r2SCAN+SOC predicts that nevskite (BiSe) (remark: The undoped crystal's own electrons and holes change the coefficient by 10 μV/K or more up to 10²⁰ per cm³ at 300 K, up to 10²⁰ at 600 K and up to 10²¹ at 900 K, and the second set's often at heavier doping and lower temperature too. Those values, of which some even have their sign reversed, hang on the overlap, and on giving electrons and holes the same relaxation time. r2SCAN can close a real gap. HSE06 gives these bands no gap) has a undoped conductivity over relaxation time (a, 300 K) of 10 ×10¹⁸ per Ω m s, a undoped conductivity over relaxation time (a, 600 K) of 17 ×10¹⁸ per Ω m s, a undoped conductivity over relaxation time (a, 900 K) of 23 ×10¹⁸ per Ω m s, a undoped conductivity over relaxation time (c, 300 K) of 0.93 ×10¹⁸ per Ω m s, a undoped conductivity over relaxation time (c, 600 K) of 1.6 ×10¹⁸ per Ω m s and a undoped conductivity over relaxation time (c, 900 K) of 3.2 ×10¹⁸ per Ω m s. Slack's formula on r2SCAN's elastic constants predicts that GeTcO4 (space group Cmmm) has a lattice thermal conductivity at 300 K by Slack's formula of 21.4 W/(m K). r2SCAN predicts that ZnAlAsSe (space group R3m) has a computed least direct gap of 2.00 eV. PBEsol gives Cu2In intermetallic (space group Cmcm) (under 8 GPa pressure) a density of states within about 0.2 eV of the Fermi level of 0.270 states/eV per atom. r2SCAN predicts that Ba3Zn2In3 (space group Cmcm) has a field gradient Vzz (Zn) of -3.73 ×10²¹ V/m², a field gradient's asymmetry (Zn) of 0.58, a quadrupole coupling size (Zn) of 11.0 MHz and a highest NQR line (Zn) of 3.12 MHz. r2SCAN gives Ta2RhAuCo2Cd2 (space group P-4m2) (biaxial ε_∥ = +3%, (110) plane) a density of states within about 0.4 eV of the Fermi level of 0.537 states/eV per atom, a spin polarisation near the Fermi level of 4.10 % and a largest spin moment on one atom of 1.624 μB. r2SCAN predicts that the dysprosium indium germanide Dy2InGe2 (space group P4/mbm) has a field gradient Vzz (In) of -7.69 ×10²¹ V/m², a field gradient's asymmetry (In) of 0.00, a quadrupole coupling size (In) of 144 MHz, a highest NQR line (In) of 23.9 MHz, a field gradient Vzz (Ge) of -11.4 ×10²¹ V/m² and a field gradient's asymmetry (Ge) of 0.16. AM05 gives LiZrPdAl intermetallic (space group P-43m) a density of states within about 0.4 eV of the Fermi level of 0.307 states/eV per atom. r2SCAN+U predicts that the copper aluminum chromium oxide Cu2AlCrO4 (space group P-3m1) has a nearest neighbours (Cu–O) of 1.84 Å, a nearest neighbours (Al–O) of 1.92 Å and a nearest neighbours (Cr–O) of 1.97 Å. r2SCAN gives the barium hafnium oxide Ba3Hf2O7 (space group I4/mmm) a density of 7.70 g/cm³, an energy above competing phases of -1 meV/atom and a cohesive energy of 6.75 eV/atom. r2SCAN predicts that ordered Zr1.5Ti0.5Pd (space group Cmmm) has an electrons per atom (filled shells, Zr 4d) of 3.0, a band centre from the Fermi level (filled shells, Zr 4d) of -1.92 eV, an electrons per atom (filled shells, Ti 3d) of 2.9, a band centre from the Fermi level (filled shells, Ti 3d) of -1.09 eV, an electrons per atom (filled shells, Pd 4d) of 9.2 and a band centre from the Fermi level (filled shells, Pd 4d) of -3.80 eV. r2SCAN gives As on the Si site (As_Si) (site 3 of 3) in calcium rhodium platinum silicide Ca2RhPt3Si4 (space group C222) (on 1 of 12 sublattice sites) a lattice constant a of 5.805 Å, a lattice constant b of 5.811 Å, a lattice constant c of 10.18 Å, a mean distance from the doped site to its 5 nearest neighbours of 2.550 Å and a change in volume per atom of 0.726 %. r2SCAN+rVV10 gives C10H19Br2N3 (space group P2_1) a nearest neighbours (H–N) of 1.02 Å, a nearest neighbours (C–H) of 1.08 Å, a nearest neighbours (C–N) of 1.33 Å and a nearest neighbours (H–Br) of 2.27 Å. r2SCAN gives Gd2O2(SeO4) (space group I-42m) a field gradient Vzz (Gd) of -20.7 ×10²¹ V/m², a field gradient's asymmetry (Gd) of 0.15, a quadrupole coupling size (Gd) of 636 MHz, a highest NQR line (Gd) of 319 MHz, a field gradient Vzz (Se) of -1.38 ×10²¹ V/m² and a field gradient's asymmetry (Se) of 0.00. r2SCAN gives ScZr2Ni9 intermetallic (space group P4/mmm) a unscreened plasma energy of free electrons of 3.33 eV, a least unscreened plasma energy over polarisations of 3.17 eV, a lowest plasmon of 9.81 eV, a sunlight absorbed by an opaque piece of 41 %, a daylight through a 10 nm film of 11 % and a width of hyperbolic range of 0.00 eV. r2SCAN+U+rVV10 predicts that ordered TiI0.5Br0.5Cl (space group Pmn2_1) has a sizes of spin moments (with spin-orbit coupling, Ti) of 1.55 μB. r2SCAN predicts that the scandium aluminum oxide Sc3AlO6 (space group R-3) (temp. 300 K) has a cubic forces at classical thermal displacements percent of harmonic of 13, a four phonon percent of heat carrying phonons scattering of 2 and a tunnelling percent of conductivity of 4. TM predicts that HfZrNb3MoN6 (space group Amm2) has a density of states within about 0.4 eV of the Fermi level of 0.347 states/eV per atom. r2SCAN gives Zr2Zn16Ga intermetallic (space group R3m) a resistivity times mean free path along worst axis of 22.1 ×10⁻¹⁶ Ω m². r2SCAN+rVV10 gives Ca2SnP (space group Cmcm) a unscreened plasma energy of free electrons of 3.22 eV, a least unscreened plasma energy over polarisations of 0.61 eV, a lowest plasmon of 13.32 eV, a sunlight absorbed by an opaque piece of 50 %, a daylight through a 10 nm film of 30 % and a width of hyperbolic range of 1.53 eV. r2SCAN+SOC gives electrons in Hg2SeS (space group I-42d) (remark: The undoped crystal's own electrons and holes change the coefficient by 10 μV/K or more up to 10¹⁸ per cm³ at 300 K, up to 10¹⁹ at 600 K and up to 10¹⁹ at 900 K, and the second set's often at heavier doping and lower temperature too. Those values hang on the gap, and on giving electrons and holes the same relaxation time. r2SCAN can close a real gap. HSE06 gives these bands a gap of 0.01 eV) a Seebeck coefficient at 300 K (doping 1e+18 per cm³) of -61 μV/K and a Seebeck coefficient at 300 K (doping 1e+19 per cm³) of -57 μV/K. r2SCAN predicts that β-ZnP2O6 has a mean phonon frequency (Zn) of 184 cm-1, a mean phonon frequency (P) of 645 cm-1 and a mean phonon frequency (O) of 529 cm-1. HSE06 gives Si (space group C2/m) a lowest optical phonon at the zone centre (negative if imaginary) of 101.1 cm⁻¹. r2SCAN+rVV10 gives C15H13ClN4O (space group P-1) a quadrupole coupling size (Cl) of 68.1 MHz and a highest NQR line (Cl) of 34.1 MHz. r2SCAN gives the lanthanum zirconium oxide La2Zr2O7 (space group C2/m) a highest phonon frequency of 832 cm-1, a highest longitudinal phonon frequency at gamma of 832 cm-1, a mean phonon frequency of 309 cm-1, a Debye temperature of the mean phonon frequency of 593 K, a widest phonon gap of 39 cm-1 and a zero point energy of 57.5 meV/atom. HSE06 gives the strontium ruthenium phosphide SrRuP (space group P4/nmm) a bulk modulus of 46 GPa. r2SCAN+rVV10 shifted to the HSE06 gap gives the indium hafnium iodide In2HfI6 (space group R-3) a refractive index at long wavelengths of 2.46, an electronic permittivity of 6.06, a refractive index at 589 nm of 2.81, a birefringence at long wavelengths of 0.201, a birefringence at 589 nm of 0.426 and an onset of direct absorption at 1 per μm of 2.57 eV. LDA gives Mg3Zn2O5 (space group R-3m) a hole mass (harmonic mean over directions) of 1.104 m_e. r2SCAN predicts that TiV2Pd9 (space group P4/mmm) has a magnetic moment of 0.00 μB per atom. r2SCAN gives the strontium calcium arsenide SrCa2As2 (space group P-3m1) (biaxial ε_∥ = -1.2%, (0001) plane) a lattice constant a of 4.753 Å, a lattice constant c of 7.733 Å, a density of 3.487 g/cm³, a mean distance to the nearest neighbour of 2.968 Å, a shortest distance from Ca to its first shell of neighbours of 2.878 Å and a longest distance from Ca to its first shell of neighbours of 3.098 Å. r2SCAN+rVV10 predicts that Pm-3m Pd3Sn(110) on I-42d ZnSnAs2(110) has a shortest distance across of 2.41 Å and an interface dipole of -0.47 eV. r2SCAN gives a neutral Ti vacancy (V_Ti) in Ti5CN4 (space group R-3m) (under Ti-rich growth conditions, 3a site at x = 0, y = 0, z = 0) a unrelaxed formation energy of 3.96 eV and a change of net moment of 0.0 μB.